* TlNbI3Br2Cl in Cc, (112) surface: r2SCAN+rVV10 surface energy σ 0.19 J m-2
* rhombohedral O3PtZn (11-20) surface in R3c, no. 161: r2SCAN surface energy σ 1.87 J m-2
* Sc2Co3Cu in R-3m, (02-21) surface: r2SCAN surface energy σ 2.00 J m-2
* tetragonal FeGa2Mn (221) surface in P4/mmm, no. 123: r2SCAN surface energy σ 1.49 J m-2
* V3S4 in C2/m, (010) surface, 4.8 Å film: MACE-MPA-0 (machine-learned potential) (remark: not the ground state) surface energy σ 0.75 J m-2
* monazite-type BiO4P (100) surface: r2SCAN surface energy σ 0.49 J m-2
* NaGeN in P63mc, (0001) surface: r2SCAN+rVV10 (remark: may be polar) surface energy σ 1.05 J m-2
* Mg3Sc4Rh in P4/mmm, (110) surface, 9.2 Å film: PET-OMat-S (machine-learned potential) surface energy σ 1.01 J m-2
* B2 MnZn (110) surface: r2SCAN surface energy σ 1.49 J m-2
* orthorhombic Bi2O3 (010) surface in Pbcn, no. 60, thickness t = 10.4 Å: HISS (remark: doubtful: it includes the strain energy of another functional's geometry) surface energy σ 0.20 J m-2
* tetragonal Ba3O2 (310) surface in I4_1md, no. 109: r2SCAN surface energy σ 0.32 J m-2
* tetragonal GeTaTi (001) surface in I4/mmm, no. 139, thickness t = 21.2 Å: PET-OMat-S (machine-learned potential) surface energy σ 1.20 J m-2